First-principles data

Q: What does r2SCAN give for La2Pd5Pt5 in Pmmm?
A: The 400–700 nm absorption cross section per volume of a sphere in water in the small-particle limit is 14 μm²/μm³ and the 700–1350 nm absorption cross section per volume of a sphere in water in the small-particle limit is 4.4 μm²/μm³.

Task: estimate the r2SCAN+rVV10 result for Ca5Te6Y in C2/m, No. 12.
Answer: 400–700 nm absorption cross section per volume of a sphere in water in the small-particle limit 1.5 μm²/μm³ and 700–1350 nm absorption cross section per volume of a sphere in water in the small-particle limit 3.3 μm²/μm³

Q: What does r2SCAN give for Hf2N4NbSc in P2/m, No. 10?
A: The 400–700 nm absorption cross section per volume of a sphere in water in the small-particle limit is 48 μm²/μm³ and the 700–1350 nm absorption cross section per volume of a sphere in water in the small-particle limit is 2.3 μm²/μm³.

Q: What does r2SCAN give for Ir2ZrIn in Pmmm?
A: The 400–700 nm absorption cross section per volume of a sphere in water in the small-particle limit is 11 μm²/μm³ and the 700–1350 nm absorption cross section per volume of a sphere in water in the small-particle limit is 5.5 μm²/μm³.